Simulation summary

Q: What does PBEsol give for Fe7Co in P4/mmm?
A: The DOS near E_F (about ±0.4 eV) is 0.861 states/eV per atom, the spin polarization around the Fermi energy is 22.14 %, the largest atomic spin magnetic moment is 2.360 μ_B, the E_MCA (positive: easy axis, negative: easy plane) is -0.002 meV atom⁻¹, the K_u is -0.030 MJ/m³ and the μ_orb of the most magnetic element is 0.047 μ_B.

Q: What does r2SCAN give for As substituting for P (5-fold site) in MoP2 in Cmc21 (6.25% As)?
A: The DOS near E_F (about ±0.4 eV) is 0.167 states/eV per atom.